DFT results

the potassium calcium indium antimonide K₂CaInSb₂ in Ibam, orthorhombic was studied in r2SCAN+rVV10, where its barycentre of the filled part of the Sb 5s band referenced to the Fermi energy equals -9.40 eV, its 5p-projected electron count per Sb site in the occupied bands equals 4.3 and its barycentre of the filled part of the Sb 5p band referenced to the Fermi energy equals -2.39 eV.